{"compound": "BaCdAsF", "space_group": "P4/nmm", "method": "r²SCAN+rVV10", "unit cell volume [Å³]": 183.7, "number of formula units Z": 2}
{"compound": "Sm3Rh", "space_group": "Pnma", "method": "r2SCAN meta-GGA", "cell volume V [Å³]": 455.8, "number of formula units Z": 4, "volume per atom [Å³]": 28.49}
{"compound": "CdHg2S3", "space_group": "No. 21", "method": "Stillinger-Weber (force field)", "unit-cell volume [Å³]": 600.8, "number of formula units Z": 4, "volume per atom [Å³]": 25.03}
{"compound": "Ti4CN3", "space_group": "No. 164", "method": "GGA-PBEsol", "unit cell volume [Å³]": 75.73, "number of atoms in the cell": 8}
{"compound": "PtAl3", "space_group": "No. 187", "method": "PET-OMAD-S (machine-learned potential)", "unit-cell volume [Å³]": 62.26, "number of formula units Z": 1}
{"compound": "rock-salt ScS", "space_group": "Fm-3m", "method": "r²SCAN+rVV10", "volume of the conventional unit cell (Z = 4) [Å³]": 140.8, "volume per atom [Å³]": 17.60}
{"compound": "In4GaAs5", "space_group": "No. 82", "method": "r²SCAN+rVV10", "unit cell volume [Å³]": 537.8, "number of formula units Z": 2}
{"compound": "PdRh2Ga3", "space_group": "No. 123", "method": "r2SCAN meta-GGA", "unit cell volume [Å³]": 83.41, "number of formula units Z": 1, "volume per atom [Å³]": 13.90}